Calculated properties

1. CdCuAgSiTe4 [#82]: strained cells' stresses (r²SCAN+rVV10) longitudinal modulus used as AMSET input 77 GPa
2. Ga2Zn2Ag4Mg [#12]: r2SCAN meta-GGA number of 4d electrons per silver atom in filled states 9.8, centre of gravity of the occupied Ag 4d states with respect to the Fermi energy -5.44 eV, number of 3d electrons per zinc atom in filled states 10, centre of gravity of the occupied Zn 3d states with respect to the Fermi energy -7.87 eV, number of 4s electrons per gallium atom in filled states 1.4, centre of gravity of the occupied Ga 4s states with respect to the Fermi energy -6.47 eV
3. Y2NiPt3Si4 [P-4m2]: r2SCAN meta-GGA free-carrier plasma energy without interband screening 4.81 eV, lowest principal unscreened plasma frequency 3.85 eV, lowest plasmon frequency 18.09 eV, negative of the ratio of the real to the imaginary part of the permittivity at 633 nm 0.14, solar absorptivity of the opaque material 43 %, luminous transmittance of a 10 nm thick film 39 %
4. ScGe2SbTe5 [#156], biaxial ε_∥ = -2%, (0001) plane: HSE06 hybrid DFT calculated E_g (direct) 0.653 eV
5. PaTcH5 [Immm]: r2SCAN meta-GGA magnetic moment 0.00 Bohr magnetons per atom
6. Ga2CuLiS4 [#121]: HSE06 hybrid DFT calculated band gap 2.45 eV
7. L12 Ir3V, As replacing Ir (As_{Ir}), 16.7% As-doped: LAK electronic density of states near the Fermi level (within about 0.4 eV) 0.585 states/eV per atom, spin polarization near the Fermi level 43.64 %, total magnetic moment per cell 1.951 Bohr magnetons, max. atomic spin moment m_s 1.059 Bohr magnetons
8. InNi6Nb [#123]: r2SCAN meta-GGA 400–700 nm absorption cross section per volume of a sphere in water in the small-particle limit 12 μm²/μm³, 700–1350 nm absorption cross section per volume of a sphere in water in the small-particle limit 2.3 μm²/μm³
9. Na2Se(111) (Fm-3m)/Ge2As2Te5(0001) (P-3m1) interface: r²SCAN+rVV10 separation work 0.264 J/m2, minimum distance across the interface d_min 3.19 Å, interface dipole -0.634 eV
10. NbYRa2O6 [#225]: r²SCAN + SOC spin-orbit-induced spin splitting in the valence band 0.00 meV, valence-band spin-splitting constant 0.00 eV Å, conduction-band spin splitting Δ_c 0.00 meV, conduction-band spin-splitting coefficient α 0.00 eV Å
11. NH4NaLi2Lu3Be2F17 [R3]: r2SCAN meta-GGA misfit strain for the best symmetry-preserving match to GaN(0001) 2.7 %, smallest commensurate supercell area on GaN(0001) with strain ≤ 2% 219 Å², ε_misfit for the best simple lattice match to GaN(0001) without symmetry breaking 2.7 %, strain ε at the optimal simple lattice match with GaN(0001) 2.7 %
12. CeNa2Cs2O4 [#12]: r2SCAN meta-GGA E_f -2.11 eV/atom
13. La2AuZn [Pmma]: r2SCAN meta-GGA plasma energy ħω_p 3.97 eV, root-mean-square Fermi velocity 4.64 ×10⁵ m/s, ρ_0λ product 16.3 ×10⁻¹⁶ Ω m², minimum plasma frequency 3.79 eV, maximum plasma frequency 4.08 eV, electrical resistivity times electron mean free path (ρ·λ) for transport along the best axis 15.0 ×10⁻¹⁶ Ω m²
14. VTlKCl4 [#107]: HSE06 hybrid DFT maximum absolute local magnetic moment on V (atomic-sphere integration) 2.47 Bohr magnetons
15. SrCa2LaIr [P2/m], Fe substituting for Ir, 1 in 6: vdW-DF-cx electronic density of states near the Fermi level (within about 0.4 eV) 0.798 states/eV per atom, spin polarization near the Fermi level -12.01 %, max. atomic spin moment m_s 2.243 Bohr magnetons
16. CdAg2SiSe4 [#121]: r²SCAN and r²SCAN+rVV10 ε_s 10.2